Calculations on CuPF$_6$ in Fm$\bar{3}$m, #225 with vdW-DF3-opt1 yield a conventional cell volume (Z = 4) of 445.8 Å³.
Calculations on C$_9$H$_{12}$Cl$_2$NO$_4$P in P$\bar{1}$, #2 with r2SCAN+rVV10 yield a conventional cell volume of 598.0 Å³ and a number of atoms in the cell of 58.
With DFT (PBEsol), we obtain for CuNiRh in P4mm, #99 a conventional cell volume of 71.40 Å³, a number of atoms in the cell of 6 and a volume per atom of 11.90 Å³.
Calculations on Cd3ZnSe4 in P21 with Stillinger-Weber (force field) yield a conventional cell volume of 422.1 Å³ and a number of atoms in the cell of 16.
With vdW-DF3-opt2, we obtain for KSbO in P2$_1$/m, #11 a conventional cell volume (Z = 2) of 144.4 Å³.
With r2SCAN+U, we obtain for V$_4$ZnCu$_3$O$_{14}$ in P1, #1 a conventional cell volume of 292.4 Å³ and a number of atoms in the cell of 22.
With DFT (r2SCAN), we obtain for Hf$_5$As$_2$N$_4$ in R$\bar{3}$m, #166 a conventional cell volume (hexagonal axes, Z = 3) of 494.0 Å³ and a volume per atom of 14.97 Å³.
With DFT (r2SCAN), we obtain for SnCdK$_2$Cl$_6$ in R$\bar{3}$, #148 a conventional cell volume (hexagonal axes, 30 atoms) of 885.3 Å³.
Calculations on Hg$_3$CdS$_2$Te$_2$ in R3m, #160 with DFT (r2SCAN) yield a conventional cell volume (hexagonal axes) of 735.1 Å³ and a number of formula units Z of 3.
With PET-OMat-S (machine-learned potential), we obtain for Ni$_3$CoSi$_4$ in Pm, #6 a conventional cell volume of 96.12 Å³ and a number of formula units Z of 1.
With DFT (PBEsol), we obtain for NiAg in P4/mmm a conventional cell volume (2 atoms) of 26.91 Å³.
Calculations on Sr3ZnN in Pm-3m with SevenNet-0 (machine-learned potential) yield a conventional cell volume (5 atoms) of 149.5 Å³.